{"compound": "Zn2YLaAs2O2", "space_group": "No. 99", "system": "1/1 superlattice", "method": "DFT-r2SCAN", "density [g/cm³]": 6.183, "mean distance to the nearest neighbour [Å]": 2.417, "lattice constant a [Å]": 4.016, "lattice constant c [Å]": 9.001, "mean distance from La to its 4 nearest neighbours [Å]": 2.375, "mean distance from Y to its 4 nearest neighbours [Å]": 2.256}